ScSbO₄ (Cmmm, orthorhombic)
functional: r2SCAN
EFG tensor eigenvalue V_zz for Sc: 2.82 ×10²¹ V/m²
Sc quadrupolar asymmetry parameter η_Q: 0.59
Sc quadrupolar coupling constant C_Q (absolute value): 15.0 MHz
highest ν_NQR(Sc): 3.10 MHz
EFG tensor eigenvalue V_zz for Sb: 12.2 ×10²¹ V/m²
Sb quadrupolar asymmetry parameter η_Q: 0.93

C₄H₁₄N₂O₆P₂Zn₂ (P2₁/c, monoclinic)
functional: r2SCAN+rVV10
EFG tensor eigenvalue V_zz for N: -5.31 ×10²¹ V/m²
N quadrupolar asymmetry parameter η_Q: 0.45
N quadrupolar coupling constant C_Q (absolute value): 2.62 MHz
highest ν_NQR(N): 2.26 MHz
EFG tensor eigenvalue V_zz for Zn: -3.82 ×10²¹ V/m²
Zn quadrupolar asymmetry parameter η_Q: 0.77

ordered SrSn₀.₅Ge₀.₅ (Amm2, orthorhombic)
functional: r2SCAN
EFG tensor eigenvalue V_zz for Sn: -20.5 ×10²¹ V/m²
Sn quadrupolar asymmetry parameter η_Q: 0.63
EFG tensor eigenvalue V_zz for Ge: -11.5 ×10²¹ V/m²
Ge quadrupolar asymmetry parameter η_Q: 0.56
Ge quadrupolar coupling constant C_Q (absolute value): 54.7 MHz
highest ν_NQR(Ge): 8.88 MHz

TlKO (C2/m, monoclinic)
functional: r2SCAN
EFG tensor eigenvalue V_zz for K: -0.77 ×10²¹ V/m²
K quadrupolar asymmetry parameter η_Q: 0.55
K quadrupolar coupling constant C_Q (absolute value): 1.12 MHz
highest ν_NQR(K): 0.586 MHz
EFG tensor eigenvalue V_zz for Tl: -32.0 ×10²¹ V/m²
Tl quadrupolar asymmetry parameter η_Q: 0.21